When Ti<sub>8</sub>Si<sub>5</sub>C in No. 82 is calculated with PBEsol, the wavenumber of the lowest-lying optical phonon at the Brillouin zone centre (negative if imaginary) is 106.0 cm-1.

We ran GFN1-xTB (tight binding) on Ti<sub>6</sub>SeO<sub>5</sub> in No. 189 ((10-10)-plane biaxial strain: +1%) and found that its wavenumber of the lowest-lying optical phonon at the Brillouin zone centre (negative if imaginary) is -123.9 cm-1.